Computed values

BiInO3/La0.5Bi0.5ScO3 on BiInO3(001) / a dielectric-dependent hybrid + spin-orbit coupling / barrier height for holes going from BiInO3 to La0.5Bi0.5ScO3: 0.166 eV / theoretical Eg(BiInO3): 3.432 eV / theoretical Eg(La0.5Bi0.5ScO3): 3.854 eV
Co2PdTa4S12 (space group C2/m) / r²SCAN+rVV10 / volume: 19 Å³/atom
film of tetragonal MoSi2 (001) on trigonal Li2ZrF6 (10-10) / r²SCAN+rVV10 with HSE06 band edges (remark: this method failed a lab check: a barrier's change between two metals on one substrate) / n-type Schottky barrier height: 2.83 eV / p-type Schottky barrier height: 6.15 eV
orthorhombic Ba4B2ON4 (space group Cmce), (1 0 0) facet, Ba termination above BN2, from the bulk band edges / r2SCAN meta-GGA / surface electron affinity χ: -0.2 eV
rhombohedral GaInMgO4 (space group R3m) / DFT (PBEsol) / volume: 12 Å³/atom
monoclinic Li2SeO4·H2O (space group P2_1), electrons / r²SCAN + spin-orbit coupling / (S²σ/τ)_max at room temperature: 3.4 ×10¹⁰ W/(m K² s) / (S²σ/τ)_max at T = 600 K: 9.2 ×10¹⁰ W/(m K² s) / (S²σ/τ)_max at T = 900 K: 15 ×10¹⁰ W/(m K² s)
monoclinic CuBF4 (space group P2_1/c) / r2SCAN meta-GGA / distance between the nearest boron and fluorine atoms: 1.38 angstrom / distance between the nearest copper and fluorine atoms: 1.94 angstrom
Fm-3m Ac(111) on P-3m1 BaMg2P2(0001) / r²SCAN+rVV10 with HSE06 band edges (remark: this method failed a lab check: a barrier's change between two metals on one substrate) / n-type Schottky barrier height: 0.0936 eV / p-type Schottky barrier height: 1.66 eV
rhombohedral InBiSe3 (space group R3m) / r²SCAN+rVV10 / frequency of the highest phonon mode: 199 cm⁻¹ / maximum ωLO(Γ): 199 cm⁻¹ / mean vibrational frequency: 113 cm⁻¹ / θD (from mean phonon frequency): 216 K / maximum phonon gap width Δω_max: 0 cm⁻¹ / zero-point energy (ZPE): 20.9 meV atom⁻¹
Ru (10-10)–1L ZrSe3 interface / r²SCAN+rVV10 (remark: the sheet didn't stay whole) / unrelaxed separation energy per unit area: 3.27 J/m² / interlayer distance: 1.88 angstrom / work function Φ of the contact: 4.86 eV / VL shift on addition of the two-dimensional layer: 0.426 eV
monoclinic Ga3La2Si2 (space group C2/m) / r2SCAN meta-GGA / interband contribution to ε2 at 0.5 eV: 53 / interband contribution to ε2 at 0.75 eV: 54 / interband contribution to ε2 at 1 eV: 48 / interband contribution to ε2 at 1.25 eV: 41 / interband contribution to ε2 at 1.5 eV: 35 / interband contribution to ε2 at 2 eV: 26
Sr3NbSn2O9 (space group P-3m1) / AM05 / volume: 14 Å³/atom
tetragonal Pt9ZrY2 (space group P4/mmm) / r2SCAN meta-GGA / Bader partial charge averaged over Y sites: 1.80 e / Bader partial charge averaged over Zr sites: 1.96 e / Bader partial charge averaged over Pt sites: -0.62 e
rhombohedral Ru3V2As2 (space group R3m) / r2SCAN meta-GGA / volume: 15 Å³/atom
orthorhombic Bi6In5 (space group Immm) / r²SCAN+rVV10 / formation energy per atom: 0.1 eV/atom
IrPdZnGa (space group F-43m) / r2SCAN meta-GGA / reflectance trough wavelength: 590 nm / reflectance at the dip minimum: 49 %